Computed values

FeNiPdPt (space group Amm2, orthorhombic)
functional: DFT (r2SCAN)
lattice parameter a: 3.692 angstrom
unit-cell parameter b: 7.708 angstrom
lattice constant c: 7.546 angstrom

As₃Ga₄In₃Sb₄ (space group R3m, rhombohedral), +1.2% biaxial strain in the (0001) plane
functional: DFT (r2SCAN)
lattice parameter a: 4.384 angstrom
lattice constant c: 74.08 angstrom
ρ_calc: 5.394 g cm⁻³
mean nearest-neighbour (NN) spacing: 2.612 angstrom
shortest In nearest-neighbour distance: 2.635 angstrom
distance from indium to the furthest atom in its first coordination sphere: 2.829 angstrom

LuScCu2O2Se2 (space group P4mm), at 5 GPa
functional: hybrid DFT (HSE06)
lattice parameter a: 3.714 angstrom
lattice constant c: 8.554 angstrom
ρ_calc: 7.556 g cm⁻³
mean nearest-neighbour (NN) spacing: 2.291 angstrom
shortest Lu nearest-neighbour distance: 2.185 angstrom
distance from lutetium to the furthest atom in its first coordination sphere: 2.185 angstrom

Ag2CdI4 (space group I-42m)
functional: hybrid DFT (HSE06)
lattice parameter a: 6.618 angstrom
lattice constant c: 12.78 angstrom
ρ_calc: 4.960 g cm⁻³
mean nearest-neighbour (NN) spacing: 2.832 angstrom
minimum distance between any two atoms: 2.818 angstrom